Computed values

| Formula | Space group | Theory | Remark | Result |
|---|---|---|---|---|
| C15 TaCo2 | Fd-3m | GGA-PBE | - | total magnetization 0.67 μB per formula unit |
| intermetallic UIrGa5 | P4/mmm | PBEsol+SOC | - | total magnetic moment 0.00 μB per formula unit |
| sodium magnesium antimonide NaMgSb | F-43m | r2SCAN+rVV10 | - | net magnetic moment 0.00 μB per formula unit |
| intermetallic Co5Al | Cmmm | r²SCAN | - | magnetic moment 8.84 μB/formula unit |
| Ge2Te3 | C2/c | HSE | - | total spin moment 0.00 μB per formula unit |
| intermetallic HfPdMn | I4mm | r²SCAN | not the ground state | magnetic moment per formula unit 3.54 μB |
| lithium chromium hydride Li6CrH8 | Fm-3m | r²SCAN | - | total spin moment 4.00 μB/formula unit |
| U2N3 | P-3m1 | OFR2 | - | net moment 3.0 μB/formula unit |
| intermetallic CoNi2 | P63/mmc | r²SCAN | - | net moment 3.38 μB/formula unit |
| sodium erbium chloride NaErCl4 | P2/c | r²SCAN | 4f moments left out | magnetic moment 0.00 μB/formula unit |
| intermetallic Pd2FeCo | Imm2 | r²SCAN | doubtful: it relaxed to a cell whose proportions differ from the given one's by over 8%; another spin order may be lower | net magnetic moment 5.86 μB/formula unit |
| cobalt scandium selenide CoSc2Se4 | Fd-3m | r2SCAN+rVV10 | - | magnetic moment 0.00 μB per formula unit |
| thorium manganese aluminum germanide ThMn2AlGe | I4mm | r²SCAN | - | magnetic moment 0.00 μB per formula unit |
| intermetallic Mg2Pt3Sn2 | R3m | r²SCAN | - | net magnetic moment 0.00 μB/formula unit |
| Ga2Cr3O8 | P-1 | r2SCAN+U | the magnetic order is undecided | total spin moment 0.00 μB/formula unit |
| sodium nickel chloride Na2Ni3Cl8 | R-3m | r2SCAN+U | - | total magnetization 0.00 μB per formula unit |
| calcium palladium oxide CaPdO3 | Cmcm | r²SCAN | - | magnetic moment per formula unit 0.00 μB |
| RuNO2F6 | Cmmm | r2SCANh | other calculations of this phase find no net moment | total spin moment per formula unit 3.0 μB |
| potassium sodium protactinium selenide KNa3Pa2Se6 | C2/m | r2SCAN+rVV10 | - | magnetic moment per formula unit 0.00 μB |
| calcium manganese arsenide CaMn2As2 | P-3m1 | GGA-PBEsol | not the ground state | total magnetic moment 4.36 μB/formula unit |
| Sr2SiS4 | P21/m | r²SCAN | - | total magnetic moment per formula unit 0.00 μB |
| intermetallic Fe3Pt2 | I4/mmm | WC | - | magnetic moment 9.63 μB per formula unit |
| Mg2ZnNiO4 | Cmmm | vdW-DF-cx+U+SOC | not the ground state | net moment 2.00 μB/formula unit |
| Ba4Zn5As4O3 | Pmna | r²SCAN | - | total spin moment 0.00 μB/formula unit |
| SrAlSiH | P3m1 | r2SCAN+rVV10 | - | net magnetic moment 0.00 μB/formula unit |
| trirutile CoSb2O6 | - | MS2 | in its own antiferromagnetic order | magnetic moment 0.00 μB/formula unit |
| ruthenium iridium carbide Ru2Ir7C | R3m | r²SCAN | - | magnetic moment 0.00 μB per formula unit |
| La4ThSe4S4 | I-4 | r2SCAN+rVV10 | - | magnetic moment 0.00 μB/formula unit |
| cesium magnesium iodide CsMgI3 | Pm-3m | r2SCAN+rVV10 | - | magnetic moment 0.00 μB per formula unit |
| copper magnesium oxide Cu2MgO4 | I41/a | DFT-LDA | - | net moment per formula unit 0.00 μB |
| Hf2Nb3H3 | P4/nmm | r²SCAN | - | total spin moment 0.00 μB per formula unit |
| MnI2·2H2O | Immm | r2SCAN+rVV10 | - | total spin moment 0.00 μB per formula unit |